Computed values

YAg (Pnma); DFT (r2SCAN); average Bader volume per Y atom 18.1 Å^3; average Bader volume per Ag atom 31.3 Å^3
Y3Mg3IrPtCu (P-6); DFT (r2SCAN); 3d-projected electron count per Cu site in the occupied bands 9.8; E_F-referenced center of mass of the occupied Cu 3d partial DOS -3.27 eV